DFT results

Task: estimate the PBEsol+DMFT result for Bi2Pd in I4/mmm.
Answer: electronic heat capacity coefficient γ 3.006 mJ/(mol K²)
When it is measured, the Sommerfeld coefficient is 7.56 mJ/(mol K²) (β, single crystal, specific heat).

Q: What does PBEsol+DMFT give for Ru$_{3}$CoAgAl$_{4}$ in Fmm2 (+2.4% biaxial strain in the (001) plane)?
A: The electronic heat capacity coefficient γ is 47.115 mJ/(mol K²).

Task: estimate the PBEsol+DMFT result for CuFeSb in P4/nmm.
Answer: electronic heat capacity coefficient γ 35.10 mJ/(mol K²)

Q: What does PBEsol+DMFT give for MoPt2 in C2/m?
A: The electronic heat capacity coefficient γ is 4.728 mJ/(mol K²).